Calculated properties

According to B3LYP, baryte (barium sulfate) has a cell volume (Z = 4) of 365.3 Å³ and a volume per atom of 15.22 Å³.
According to r²SCAN, dinickel silicide in Fm-3m, No. 225 has a unit cell volume (Z = 4) of 145.8 Å³ and a volume per atom of 12.15 Å³.
According to r²SCAN, CaPd3B in Cmcm, No. 63 has a unit-cell volume (20 atoms) of 312.6 Å³.
At the MACE-MPA-0 (machine-learned potential) level, Ca3Sc2HfAs6 in C2/m, No. 12 shows a unit cell volume (Z = 2) of 558.4 Å³.
At the HISS+SOC level, Ti2TaNbGe2 in P-4m2, No. 115 shows a unit-cell volume of 100.2 Å³, a number of atoms in the cell of 6 and a volume per atom of 16.70 Å³.
At the r²SCAN level, Sn4Pb2STe5 in P3m1, No. 156 shows a volume of the unit cell of 381.2 Å³ and a number of formula units Z of 1.
According to r²SCAN, cadmium indium sulfide in I-42m, No. 121 has a unit-cell volume (14 atoms) of 363.6 Å³.
At the GGA-PBE level, HfTiN2 in P4/nmm, No. 129 shows a unit cell volume of 86.24 Å³, a number of atoms in the cell of 8 and a volume per atom of 10.78 Å³.
According to PET-OMAD-S+D3(BJ) (machine-learned potential), LaSe2 in C2/m (remark: doubtful: it relaxed to a cell whose proportions differ from the given one's by over 8%) has a cell volume of 330.0 Å³ and a number of formula units Z of 4.
According to GGA-PBEsol, PdAuBi8 in C222 has a unit cell volume (Z = 2) of 565.4 Å³ and a volume per atom of 28.27 Å³.
At the PET-OMat-S (machine-learned potential) level, PtSeTe in C2/m, No. 12 shows a conventional cell volume of 296.0 Å³ and a number of atoms in the cell of 12.
According to r²SCAN-L, CuGeBi in P3m1 has a unit cell volume of 67.55 Å³, a number of atoms in the cell of 3 and a volume per atom of 22.52 Å³.
At the r²SCAN level, Sc2TiO5 in Cmcm, No. 63 shows a volume of the conventional unit cell of 399.6 Å³, a number of formula units Z of 4 and a volume per atom of 12.49 Å³.
At the r²SCAN+U level, Tl2WF6 in P21/c, No. 14 shows a cell volume V of 340.9 Å³ and a number of atoms in the cell of 18.
At the r²SCAN level, LiPbIrF6 in P312, No. 149 shows a volume of the conventional unit cell (9 atoms) of 129.2 Å³ and a volume per atom of 14.35 Å³.
At the r²SCAN level, Sc3TiO6 in R3, No. 146 shows a conventional cell volume (hexagonal axes, Z = 3) of 341.7 Å³.
According to LC-ωPBE, wolframite-type zinc molybdate has a cell volume V of 130.4 Å³ and a number of atoms in the cell of 12.
According to r²SCAN, ZnNbO3F in C2/m, No. 12 has a volume of the conventional unit cell (Z = 4) of 321.4 Å³.
According to GGA-PBE, TiCo in P-6m2 has a unit-cell volume of 27.12 Å³ and a number of formula units Z of 1.
At the r²SCAN level, Ba3SrO8 in Immm, No. 71 shows a unit cell volume of 383.3 Å³ and a number of formula units Z of 2.
According to r²SCAN, CrMn2B4 in Immm has a unit cell volume (14 atoms) of 113.4 Å³.
According to r²SCAN, CaTiIrIn in F-43m, No. 216 has a unit cell volume (16 atoms) of 292.5 Å³ and a volume per atom of 18.28 Å³.
According to HSE, Na2MnSnCl6 in R3 has a volume of the conventional unit cell (hexagonal axes, 30 atoms) of 777.2 Å³.
According to GGA-PBE, Zn2SSe in P-4m2 has a volume of the unit cell of 87.87 Å³ and a number of formula units Z of 1.
At the GGA-PBEsol level, Rb2LiVS4 in Fddd shows a unit-cell volume of 1731 Å³, a number of atoms in the cell of 64 and a volume per atom of 27.04 Å³.
According to PET-OMat-S+D3(BJ) (machine-learned potential), Sr2HfTiO6 in Amm2, No. 38 has a unit-cell volume of 263.0 Å³, a number of formula units Z of 2 and a volume per atom of 13.15 Å³.
At the r²SCAN level, Th2NiC in Cmcm, No. 63 shows a volume of the conventional unit cell (16 atoms) of 322.4 Å³ and a volume per atom of 20.15 Å³.
At the LDA level, Mg2SiGeO6 in R3, No. 146 shows a unit cell volume (hexagonal axes) of 269.7 Å³, a number of formula units Z of 3 and a volume per atom of 8.991 Å³.
At the LDA level, TaTiMoPd in P4mm, No. 99 shows a unit cell volume of 61.73 Å³ and a number of formula units Z of 1.
According to GGA-PBEsol, manganese phosphide in Pnma, No. 62 (remark: doubtful: the cells may be in different spin or electronic states, so their differences needn't come from the stated change) has a unit cell volume (Z = 4) of 88.56 Å³.
According to r²SCAN, Na2ZnF6 in Fm-3m has a unit cell volume (36 atoms) of 440.3 Å³.
At the PET-OMat-S (machine-learned potential) level, WMo3 in Cmme shows a volume of the conventional unit cell (16 atoms) of 254.2 Å³.